Computed values

With r2SCAN+rVV10, we obtain for Hg2ZnO3 (space group Pc, No. 7) an E_f of -0.83 eV atom⁻¹.

With r2SCAN+rVV10, we obtain for SrAl2F8 (space group Cmmm) an E_f of -3.98 eV atom⁻¹.

Calculations on LaRhO3 (space group Imma) with r²SCAN yield an E_f of -2.36 eV atom⁻¹.

Calculations on Ba3InO (space group Pm-3m) with revTPSS (remark: doubtful: it includes the strain energy of another functional's geometry) yield an E_f of -1.26 eV atom⁻¹.

With PET-OMAD-S (machine-learned potential), we obtain for Ba4Si5Ge3 (space group R3) an E_f of -0.45 eV atom⁻¹.

Calculations on TaNb5C3Se6 (space group Cm) with optB86b-vdW (remark: doubtful: it includes the strain energy of another functional's geometry) yield an E_f of -0.86 eV atom⁻¹.

With r²SCAN, we obtain for LiInF4 (space group Cmmm, No. 65) an E_f of -2.93 eV atom⁻¹.

With r²SCAN, we obtain for CuAl (space group P213) an E_f of -0.17 eV atom⁻¹. Measurements on CuAl (C2/m) find a formation enthalpy of -9.8 kcal/mol (298 K).

Calculations on IrSiAsP (space group P21/c) with r²SCAN yield an E_f of -0.43 eV atom⁻¹.

Calculations on K2SrPbGe2O7 (space group P3, No. 143) with LAK yield an E_f of -2.04 eV atom⁻¹.

With HSE06, we obtain for Fe2PdCo6 (space group C2/m, No. 12) (remark: doubtful: it includes the strain energy of another functional's geometry) an E_f of -0.10 eV atom⁻¹.

With r²SCAN, we obtain for CaZn2F6 (space group P-31m, No. 162) an E_f of -3.12 eV atom⁻¹.